Crystal & Functional & Remark & Schottky barrier height for electrons [eV] & Schottky barrier height for holes [eV] \\
\hline
Cs(111) [Im-3m]/Na3P(0001) [P63/mmc] & r2SCAN+rVV10 with HSE06 band edges & this method failed a lab check: a barrier's change between two metals on one substrate & -0.18 & 1.34 \\
Ta5Ge3(110) [I4/mcm]/HfO2(100) [P42/nmc] & r2SCAN+rVV10 with HSE06 band edges & this method failed a lab check: a barrier's change between two metals on one substrate & 2.02 & 4.28 \\